Simulation summary

Be6CaCdS8 (P-42m, tetragonal) was studied in DFT-PBE, where its unit cell volume (16 atoms) equals 282.5 Å³. Within DFT-PBEsol, Al2In2P3Sb (Cmm2, orthorhombic) is found to have a unit cell volume of 396.8 Å³, a number of formula units Z of 2 and a volume per atom of 24.80 Å³. elpasolite CLLC (Fm-3m, cubic) was studied in DFT-PBE, where its unit cell volume equals 1275 Å³, its number of atoms in the cell equals 40 and its volume per atom equals 31.88 Å³. Hf3S8Zr (P-3m1, trigonal) was studied in PBE+D3(BJ), where its unit cell volume equals 259.0 Å³ and its number of formula units Z equals 1. Within DFT-PBEsol, AuC2Na (C2/m, monoclinic) is found to have a unit cell volume (Z = 2) of 143.2 Å³. Within DFT-PBEsol, InNp2Rh2 (P4/mbm, tetragonal) is found to have a unit cell volume of 198.7 Å³, a number of formula units Z of 2 and a volume per atom of 19.87 Å³. Within DFT-r2SCAN, HgSTe4Zn4 (R3m, rhombohedral) is found to have a unit cell volume (hexagonal axes) of 839.6 Å³, a number of formula units Z of 3 and a volume per atom of 27.99 Å³. Within DFT-r2SCAN, ThNBr (thorium nitride bromide) (P4/nmm, tetragonal) is found to have a unit cell volume (Z = 2) of 135.0 Å³ and a volume per atom of 22.50 Å³. Within r2SCAN+rVV10, WIr4Ag3 (I4/mmm) is found to have a unit cell volume (16 atoms) of 243.7 Å³. CuTeSe4 (P2/c) was studied in r2SCAN+rVV10, where its unit cell volume equals 303.8 Å³, its number of formula units Z equals 2 and its volume per atom equals 25.32 Å³. Within r2SCAN+rVV10, C4H13GaN2 (P-1, triclinic) is found to have a unit cell volume of 347.2 Å³ and a number of formula units Z of 2. Within DFT-HSE06, Ag4Br8CdHg (Amm2, orthorhombic) is found to have a unit cell volume of 960.0 Å³ and a number of formula units Z of 2. S5Se3W4 (P3m1, trigonal) was studied in MACE-MPA-0+D3(BJ) (machine-learned potential), where its unit cell volume equals 224.5 Å³, its number of formula units Z equals 1 and its volume per atom equals 18.71 Å³. Within DFT-PBEsol, AgCu2 (Immm, orthorhombic) is found to have a unit cell volume of 79.06 Å³ and a number of formula units Z of 2. Within SevenNet-l3i5 (machine-learned potential), antiperovskite OSnSr3 (Pm-3m, cubic) is found to have a unit cell volume of 139.2 Å³ and a number of formula units Z of 1. RbPrV4P4 (P4/mmm) was studied in DFT-PBE, where its unit cell volume (Z = 1) equals 194.2 Å³.